monoclinic Bi2AgPd6 (space group #12) was studied in DFT-r2SCAN, where its permittivity at 633 nm (ε1) equals -4.9 and its permittivity at 633 nm (ε2) equals 19. Within DFT-HSE06, rhombohedral Zn3SnSe3Te (space group #160) is found to have a computed band gap of 0.0 eV. Within DFT-r2SCAN, Pd4AgZn5 (space group P4/mmm) is found to have an interband ε2 (3 eV) of 7.6 and an interband ε2 (5 eV) of 6.2. Within DFT (LDA), tetragonal SnMg2SiN4 (space group #82) (-4.5% (001) biaxial strain) is found to have a computed band gap of 2.4 eV.